First-principles data

Formula; Space group; System; Theory; Result
In₂SiTe; I4̄2d, No. 122; at a temperature of 300 K; r2SCAN+rVV10; "phononic part of the thermal conductivity for heat flow along the crystallographic a axis 6.5 W/m·K; lattice thermal conductivity along the b axis 6.5 W/m·K; κ_L along c 5.4 W/m·K"
Al₄B₆O₁₅; R3, No. 146; at a temperature of 300 K; r2SCAN; "phononic part of the thermal conductivity for heat flow along the crystallographic a axis 11 W/m·K; lattice thermal conductivity along the b axis 11 W/m·K; κ_L along c 24 W/m·K"
EuO₆SbSn; P312, No. 149; at a temperature of 600 K; r2SCAN; "phononic part of the thermal conductivity for heat flow along the crystallographic a axis 4.8 W/m·K; lattice thermal conductivity along the b axis 4.8 W/m·K; κ_L along c 3.7 W/m·K"
perovskite CrMn₂O₆Sb; -; at a temperature of 300 K; r2SCAN+U; "phononic part of the thermal conductivity for heat flow along the crystallographic a axis 4.2 W/m·K; lattice thermal conductivity along the b axis 4.1 W/m·K; κ_L along c 4.6 W/m·K"
Ag₂S₆Sc₂Zr; P3̄1m, No. 162; at a temperature of 300 K; r2SCAN; "phononic part of the thermal conductivity for heat flow along the crystallographic a axis 1.1 W/m·K; lattice thermal conductivity along the b axis 1.1 W/m·K; κ_L along c 0.56 W/m·K"
AlO₄W; Cmmm, No. 65; at a temperature of 300 K; r2SCAN+U; "lattice thermal conductivity κ_L 21 W/m·K; isotopically pure κ_ph 21 W/m·K; polycrystalline lattice thermal conductivity (100 nm grain size) 12 W/m·K; phonon thermal diffusivity D_ph 7.3 mm²/s; isochoric volumetric heat capacity 2.88 MJ/(m³ K); heat-capacity-weighted anharmonic phonon linewidth as a percentage of frequency 2.6"
F₅NaORb₂V; I4mm, No. 107; at a temperature of 300 K; r2SCAN+U; "lattice thermal conductivity κ_L 1.9 W/m·K; isotopically pure κ_ph 2.0 W/m·K; polycrystalline lattice thermal conductivity (100 nm grain size) 1.5 W/m·K; phonon thermal diffusivity D_ph 0.81 mm²/s; isochoric volumetric heat capacity 2.40 MJ/(m³ K); heat-capacity-weighted anharmonic phonon linewidth as a percentage of frequency 4.5"
FeN₃Sr₃; Cmcm, No. 63; at a temperature of 300 K; r2SCAN; "phononic part of the thermal conductivity for heat flow along the crystallographic a axis 3.2 W/m·K; lattice thermal conductivity along the b axis 3.9 W/m·K; κ_L along c 4.8 W/m·K"
aluminum iodate; P6₃, No. 173; at a temperature of 300 K; r2SCAN; "phononic part of the thermal conductivity for heat flow along the crystallographic a axis 2.2 W/m·K; lattice thermal conductivity along the b axis 2.2 W/m·K; κ_L along c 2.2 W/m·K"
Al₂MnTe₄; I4̄, No. 82; at a temperature of 600 K; r2SCAN+rVV10; "lattice thermal conductivity κ_L 2.2 W/m·K; isotopically pure κ_ph 2.2 W/m·K; polycrystalline lattice thermal conductivity (100 nm grain size) 1.5 W/m·K; phonon thermal diffusivity D_ph 1.7 mm²/s; isochoric volumetric heat capacity 1.29 MJ/(m³ K); heat-capacity-weighted anharmonic phonon linewidth as a percentage of frequency 2.2"
In2AlMoO6; R3; at 300 K; r2SCAN+U; "phononic part of the thermal conductivity for heat flow along the crystallographic a axis 12 W/m·K; lattice thermal conductivity along the b axis 12 W/m·K; κ_L along c 11 W/m·K"
BeS₄Zn₃; I4̄2m, No. 121; at a temperature of 300 K; r2SCAN; "phononic part of the thermal conductivity for heat flow along the crystallographic a axis 19 W/m·K; lattice thermal conductivity along the b axis 19 W/m·K; κ_L along c 20 W/m·K"